Simulation summary

ZrS₃ in P2₁/m, #11 by r2SCAN+rVV10 => unit-cell volume (8 atoms) 167.3 Å³